With r2SCAN+U, we obtain for PbCo3(CO3)4 (space group R32) a unit-cell volume (hexagonal axes) of 643.8 Å³ and a number of atoms in the cell of 60.